We ran r2SCAN+rVV10 on Ca3Sn4S7 (space group Imm2) and found that its unit-cell volume (28 atoms) is 662.5 Å³. We ran PBE on TaW5N6 (space group C2/m) and found that its unit-cell volume is 244.8 Å³ and its number of atoms in the cell is 24. We ran r²SCAN on L12 Pd3Au and found that its unit-cell volume is 62.39 Å³ and its number of formula units Z is 1. When Li6SeS3 (space group R-3) is calculated with r²SCAN, the unit-cell volume (hexagonal axes) is 544.2 Å³, the number of formula units Z is 3 and the volume per atom is 18.14 Å³. When anatase-type tin dioxide (space group I41/amd) is calculated with SevenNet-0 (machine-learned potential), the unit-cell volume (Z = 4) is 170.9 Å³. When Hf3Zr2RuN6 (space group P3m1) is calculated with r²SCAN, the unit-cell volume (Z = 1) is 143.1 Å³. We ran rigid-ion Morse (force field) on Er2Si2O7 (erbium disilicate) (space group C2/m) and found that its unit-cell volume (Z = 2) is 284.9 Å³ and its volume per atom is 12.95 Å³. We ran r²SCAN on Ca2AuN (space group Cmcm) and found that its unit-cell volume (Z = 4) is 313.8 Å³.